Simulation summary

compound	symmetry	case	theory	result
Al8SbAs7	F-43m	Si on Al's site, site 16e at 0.13 0.13 0.13, in the growth that favours it most	r2SCAN with HSE06 band edges	formation energy E_f of the defect with charge +1 for a Fermi level at the top of the valence band -0.27 eV; formation energy E_f of the defect with charge 0 for a Fermi level at the top of the valence band 1.35 eV; formation energy E_f of the defect with charge -1 for a Fermi level at the top of the valence band 3.51 eV
K2Sn(OH)6	R-3	temperature: 300 K	r²SCAN	lattice thermal conductivity (κ_l) along [100] 2.3 W/m-K; lattice thermal conductivity along the b axis 2.3 W/m-K; c-axis lattice thermal conductivity 2.9 W/m-K
Co3RuNi4	P4/mmm	-	GGA-PBEsol	volume 11 Å^3/atom
Al2S3	Cc	temperature: 600 K	r²SCAN	cubic anharmonic force as a percentage of the harmonic force at classical thermal displacements 23; percentage share of four-phonon interactions in the scattering of heat-conducting phonons 20; percentage of κ_lat carried by phonon coherences 5